| formula | symmetry | method | remark | net magnetic moment [μB/formula unit] |
|---|---|---|---|---|
| Nb2CoIrNi8 | P-4m2 | optPBE-vdW | another spin order may be lower | 2.83 |
| C16H24CoN6O12 | P-1 | r2SCAN+rVV10 | - | 3.00 |
| ruthenium tetracarbonyl | Ibam | r2SCAN+rVV10 | - | 0.00 |
| NbIrCo4 | F-43m | LDA (VWN) | - | 5.36 |
| Li6V2O7 | C2/m | PBE+U | - | 0.00 |
| Y2MoO6 | P42/mnm | r²SCAN | - | 0.00 |
| Mg8Sn7SiAs16 | I-4 | HSEsol | - | 0.00 |
| NiAgZn2 | P4/mmm | r²SCAN | - | 0.2 |
| 1T-CrTe2 | P-3m1 | PBEsol | - | 2.43 |
| inverse Heusler Mn2RuSi | - | PBE | doubtful; other calculations of this phase find no net moment | 2.01 |
| AgSe2 | Pa-3 | r²SCAN | - | 0.00 |
| TiCr2TeS5 | Cm | rVV10 | another spin order may be lower | 4.52 |